Task: estimate the r2SCAN with HSE06 band edges result for a Cl-for-O substitution in orthorhombic yttrium molybdenum oxide (Y2Mo3O12) [Pba2] (Wyckoff position 4c at (0.18, 0.37, 0.64), growth conditions giving the defect its lowest formation energy).
Answer: formation energy with Fermi level at valence band top (charge +1) -2.02 eV, formation energy with Fermi level at valence band top (charge 0) 2.04 eV and formation energy with Fermi level at valence band top (charge -1) 7.52 eV

Q: What does r2SCAN+rVV10 give for rhombohedral Bi2PbSe2S2 [R-3m]?
A: The field gradient Vzz (Pb) is -0.91 ×10²¹ V/m², the field gradient's asymmetry (Pb) is 0.00, the field gradient Vzz (Bi) is 0.183 ×10²¹ V/m², the field gradient's asymmetry (Bi) is 0.00, the quadrupole coupling size (Bi) is 1.87 MHz and the highest NQR line (Bi) is 0.312 MHz.

Task: estimate the r2SCAN result for hexagonal La5RuPb3 intermetallic [P63/mcm].
Answer: field gradient Vzz (Ru) -0.47 ×10²¹ V/m², field gradient's asymmetry (Ru) 0.00, quadrupole coupling size (Ru) 5.27 MHz, highest NQR line (Ru) 1.58 MHz, field gradient Vzz (Pb) 35.3 ×10²¹ V/m² and field gradient's asymmetry (Pb) 0.60

Q: What does r2SCAN+rVV10 give for triclinic C18H10Cl2 [P-1]?
A: The energy above hull is 172 meV/atom, the cohesive energy is 5.49 eV/atom and the density is 1.62 g/cm³.

Task: estimate the r2SCAN result for the (10-10) surface of hexagonal hafnium manganese germanide (HfMnGe) [P-62m] (Hf-terminated, with Ge beneath).
Answer: tensile surface stress averaged over directions 0.4 N/m

Q: What does r2SCAN shifted to the HSE06 gap give for KTa(PO4)2 [P-3]?
A: The onset of direct absorption at 1 per μm is 5.44 eV, the theoretical onset above band gap is 0.08 eV, the onset of direct absorption at 10 per μm is 5.48 eV, the direct absorption at 589 nm is 0.00 per μm and the efficiency of an ideal solar cell 0.5 μm thick by direct absorption is 0.0 %.

Q: What does r2SCAN+rVV10 with HSE06 band edges give for Pd2B(010) deposited on ZnGeAs2(110) (remark: this method failed a lab check: a barrier's change between two metals on one substrate)?
A: The electron barrier is 0.58 eV and the hole barrier is 0.44 eV.

Q: What does r2SCAN+rVV10 give for trigonal zirconium titanium tin selenide (ZrTiSnSe6) [P3m1]?
A: The formation energy is -1.09 eV/atom.

Task: estimate the r2SCAN with HSE06 band edges result for a Ce-for-Ag substitution in monoclinic ordered AgAlSe1.5S0.5 [C2].
Answer: transition level above valence band (+2/+1) 1.72 eV, transition level below conduction band (+2/+1) 0.78 eV, transition level above valence band (+1/0) 2.25 eV and transition level below conduction band (+1/0) 0.25 eV

Task: estimate the r2SCAN+rVV10 result for the GaGeTe/BiOBr vdW heterojunction.
Answer: binding energy 11.8 meV/Å², spacing 3.69 Å and interface dipole -0.0138 eV

Task: estimate the r2SCAN with HSE06 band edges result for Sb on As's site in As2O5 [P212121] (site 4a at 0.12 0.65 0.9, in equilibrium with the phases into which the crystal would decompose).
Answer: formation energy with Fermi level at valence band top (charge 0) 0.24 eV

Task: estimate the r2SCAN result for orthorhombic RbGeB3O7 [Pna21].
Answer: largest longitudinal e 0.14 C/m², largest longitudinal d 2.2 pC/N, largest shear d 6.1 pC/N, size of hydrostatic d 1.6 pC/N, largest longitudinal g 44.1 mV m/N and largest thickness coupling k2 0.4 %

Task: estimate the PBEsol result for orthorhombic yttrium oxide (YO2) [Immm].
Answer: lowest optical phonon at the zone centre (negative if imaginary) 80.87 cm⁻¹

Task: estimate the r2SCAN result for monoclinic SrGe3S4 [Pm].
Answer: energy above hull 103 meV/atom, cohesive energy 3.93 eV/atom and density 4.02 g/cm³

Q: What does HSE06 give for the La-Cu pair (La_Al–Cu_i) in α-Al2O3 [R-3c]?
A: The metastable transition level above valence band (+1/0) is 7.31 eV and the metastable transition level below conduction band (+1/0) is 0.79 eV.

Q: What does HSE06 give for rock-salt MgO?
A: The static dielectric constant is 10.0.
In the lab, MgO (Fm-3m) shows a static permittivity of 9.8 (periclase).

Q: What does r2SCAN give for triclinic AgPtP2O8 [P-1]?
A: The sizes of spin moments (with spin-orbit coupling, Ag) is 0.22 μB and the net spin moment (with spin-orbit coupling) is 0.88 μB per formula unit.

Task: estimate the PET-OMat-S (machine-learned potential) result for Nb6Mo4CoRu [I4/mmm].
Answer: formation energy -0.11 eV/atom

Q: What does HSE06 give for orthorhombic yttrium bismuth chromium oxide (YBiCr2O8) [F222]?
A: The theoretical least direct gap is 1.70 eV and the theoretical band gap with spin-orbit coupling is 1.62 eV.

Q: What does r2SCAN give for monoclinic Ca8Mg2Ir intermetallic [C2/m]?
A: The states at the Fermi level per eV per atom of its element (Ca 3d) is 0.75 and the states at the Fermi level per eV per atom of its element (Ir 5d) is 0.17.

Q: What does r2SCAN give for orthorhombic LaMg3In2 intermetallic [Immm]?
A: The unscreened plasma energy of free electrons is 2.26 eV, the least unscreened plasma energy over polarisations is 2.10 eV, the lowest plasmon is 11.44 eV, the plasmonic quality −ε1/ε2 at 633 nm is 0.16, the sunlight absorbed by an opaque piece is 38 % and the daylight through a 10 nm film is 17 %.

Task: estimate the r2SCAN result for rhombohedral ZnLaPO [R-3m].
Answer: vibrational free energy (50 K) 41 meV/atom, vibrational free energy (100 K) 38 meV/atom, vibrational free energy (200 K) 23 meV/atom, vibrational free energy (298 K) -2 meV/atom, vibrational free energy (600 K) -119 meV/atom and vibrational free energy (1000 K) -333 meV/atom

Q: What does r2SCAN+rVV10 with HSE06 band edges give for I41md NbP(001) on F-43m GaAs(110) (remark: this method failed a lab check: a barrier's change between two metals on one substrate)?
A: The electron barrier is 0.92 eV and the hole barrier is 0.39 eV.

Task: estimate the HSE06 result for tetragonal lithium magnesium tin selenide (Li2MgSnSe4) [I-4].
Answer: lowest optical phonon at the zone centre (negative if imaginary) 71.16 cm⁻¹